Task: estimate the r²SCAN+U result for BaMoOF<sub>4</sub> (space group Pbcm, no. 57).
Answer: magnetic transition temperature from mean-field theory (MFT) 407 K and T<sub>CW</sub> 405 K

Task: estimate the r²SCAN+rVV10 result for amorphous Zr70Si30 oxide (remark: a learned potential made the glass).
Answer: phonon heat capacity C<sub>v</sub>(100 K) in the harmonic approximation 0.192 J g⁻¹ K⁻¹, phonon heat capacity C<sub>v</sub>(150 K) in the harmonic approximation 0.302 J g⁻¹ K⁻¹, phonon heat capacity C<sub>v</sub>(200 K) in the harmonic approximation 0.389 J g⁻¹ K⁻¹, phonon heat capacity C<sub>v</sub>(250 K) in the harmonic approximation 0.456 J g⁻¹ K⁻¹, phonon heat capacity C<sub>v</sub>(300 K) in the harmonic approximation 0.506 J g⁻¹ K⁻¹ and phonon heat capacity C<sub>v</sub>(400 K) in the harmonic approximation 0.575 J g⁻¹ K⁻¹